Calculated properties

According to DFT-r2SCAN, Bi2MgAlO6 [P21/c] has a total spin moment (SOC included) of 0.50 μB per formula unit.
According to DFT-r2SCAN, orthorhombic Ni3Pt7Cu2 [Fmmm] has a total spin moment (SOC included) of 4.12 μB per formula unit.